DFT results

We ran AM05 on L10 NiFe and found that its net magnetisation is 3.15 μB per formula unit.
When Nb3CoS6 [P6_322, no. 182] is calculated with DFT-r2SCAN, the net magnetisation is 0.00 μB per formula unit.
When Cu3PSe3S [Pmn2_1, no. 31] is calculated with HSEsol, the net magnetisation is 0.00 μB per formula unit.
When Bi5SnLa8 [I-4, no. 82] is calculated with DFT-r2SCAN, the net magnetisation is 4.73 μB per formula unit.
When ZnCaGe2 [P-3m1, no. 164] is calculated with DFT-r2SCAN, the net magnetisation is 0.00 μB per formula unit.
We ran DFT-r2SCAN on Zn2HfO4 [C2/m] and found that its net magnetisation is 0.00 μB per formula unit.
We ran r2SCAN+rVV10 on Cd(NH3)2Cl2 (diamminecadmium chloride) [C2/m, no. 12] and found that its net magnetisation is 0.00 μB per formula unit.
When Fe4Ta4Ti7Hf [C2/m, no. 12] is calculated with DFT-PBEsol (remark: doubtful: it relaxed to a cell whose proportions differ from the given one's by over 8%; another spin order may be lower), the net magnetisation is 0.71 μB per formula unit.
When MnCuSrTe3 [Cmcm, no. 63] is calculated with r2SCAN+rVV10, the net magnetisation is 4.06 μB per formula unit.
When RhAuRb2Cl6 [Fm-3m, no. 225] is calculated with DFT-r2SCAN, the net magnetisation is 0.00 μB per formula unit.
When double perovskite OsYBa2O6 is calculated with DFT-PBE, the net magnetisation is 0.00 μB per formula unit.
When GaAl2GdO6 [Cm, no. 8] is calculated with DFT-PBEsol (remark: another spin order may be lower), the net magnetisation is 7.0 μB per formula unit.
When Rb2NiF6 (rubidium hexafluoronickelate(IV)) [Fm-3m, no. 225] is calculated with DFT-r2SCAN, the net magnetisation is 0.00 μB per formula unit.
When SnCuTi4C2 [P-6m2, no. 187] is calculated with DFT-r2SCAN, the net magnetisation is 0.69 μB per formula unit.
We ran DFT-r2SCAN on TaN (tantalum nitride) [Amm2, no. 38] and found that its net magnetisation is 0.00 μB per formula unit.
We ran r2SCAN+U+rVV10 on WSCl2 [Cmcm] and found that its net magnetisation is 0.00 μB per formula unit.